According to r2SCAN+rVV10, 3R-niobium diselenide (NbSe2) has an energy above the ground-state hull of 0.0 meV per atom, an atomization energy per atom of 5.07 eV per atom, a total density of states (TDOS) at E_F of 0.36 per eV per atom, a γ_bare of 2.58 mJ/(mol K²) and a crystal density of 6.17 g cm⁻³. Experimentally, NbSe2 (2H, P63/mmc) has a Sommerfeld coefficient of 18.51 mJ/(mol K²). Experimentally, NbSe2 (P63/mmc) has a density of 6.25 g/cm³.